MACE-MPA-0 (machine-learned potential) run on copper scandium sulfide CuScS2 [I-42d] finished: unit cell volume (16 atoms) = 343.6 Å³
r2SCAN run on Ru3Ir7 intermetallic [C2/m] finished: volume of the conventional unit cell (Z = 2) = 279.6 Å³